{"compound": "rhombohedral SrY3(BO3)4", "space_group": "R32", "method": "r2SCAN meta-GGA", "ρ × λ (worst axis) [×10⁻¹⁶ Ω m²]": 95.4, "degree of transport spin polarisation [%]": -100}
{"compound": "monoclinic Y2Ir2Si", "space_group": "C2/c", "method": "r2SCAN meta-GGA", "ρ × λ (worst axis) [×10⁻¹⁶ Ω m²]": 28.5}